DFT results

According to r²SCAN+rVV10, In2Se3 (I41md) has a mean phonon frequency (In) of 124 cm-1 and a mean phonon frequency (Se) of 137 cm-1.
According to GGA-PBEsol, Al$_2$MgSe$_4$ (P$\bar{4}$2m) has a shear modulus (Hill average) of 19.20 GPa, a Young's modulus (Hill average) of 49.84 GPa, an elastic constant C11 of 61.18 GPa, an elastic constant C12 of 45.70 GPa and an elastic constant C13 of 27.45 GPa.
At the r²SCAN+rVV10 level, Bi$_2$In$_2$Sc$_5$ (Cmce) shows an electrons per atom (filled shells, Bi 6s) of 1.7, a band centre from the Fermi level (filled shells, Bi 6s) of -11.40 eV, an electrons per atom (filled shells, Bi 6p) of 4.0 and a band centre from the Fermi level (filled shells, Bi 6p) of -2.93 eV.
According to r2SCAN meta-GGA, RaEuHfZrO6 (F-43m) has a sizes of spin moments (with spin-orbit coupling, Eu) of 6.86 μB and a net spin moment (with spin-orbit coupling) of 6.98 μB per formula unit.
According to RPBE, BCoNb (P$\bar{6}$2m) (compare: mixture) has a volume in RPBE of 11.25 Å³ per atom, a formation energy in RPBE of -0.547 eV per atom and a largest moment on an atom in RPBE of 0.89 μB.
According to HSE06 hybrid DFT, N$_5$Ru$_2$Ta$_2$V (P$\bar{6}$m2) has a theoretical band gap of 0.00 eV.
Experiment gives AlCoMn2 (inverse Heusler, F-43m) a saturation moment per atom of 0.487 μB (arc-melted). At the r2SCAN meta-GGA level, AlCoMn$_2$ (P4mm) shows a magnetisation of 0.37 T and a spin polarisation at Fermi level of 55 %.
At the r2SCAN meta-GGA level, La$_4$Ru$_2$Zn (R$\bar{3}$m) shows a mean interband ε2 from 800 to 2500 nm of 36.